DFT results

RaCrO3 (space group P63/mmc); r2SCAN+U; density 7.48 g/cm^3; density of states at the Fermi energy 0.43 per eV per atom
NbNBr (space group P21/m), spin polarisation off; r2SCAN+rVV10; density 5.40 g/cm^3; E_coh 5.53 eV/atom; density of states at the Fermi energy 0.205 per eV per atom